With rev-vdW-DF2, we obtain for trigonal Ge$_{2}$PbSnTe$_{5}$ (P3m1, no. 156) a unit cell volume (Z = 1) of 272.5 Å³.
Calculations on orthorhombic Ag$_{3}$Cu$_{7}$ (Pmmm, no. 47) with r2SCAN yield a cell volume V of 132.3 Å³ and a number of formula units Z of 1.
Calculations on triclinic AsS$_{4}$Sc (P$\bar{1}$, no. 2) with MACE-MPA-0+D3(BJ) (machine-learned potential) yield a unit-cell volume of 262.0 Å³, a number of formula units Z of 2 and a volume per atom of 21.83 Å³.
Calculations on monoclinic CHfZr (C2/m, no. 12) with r2SCAN yield a unit cell volume of 201.8 Å³ and a number of atoms in the cell of 12.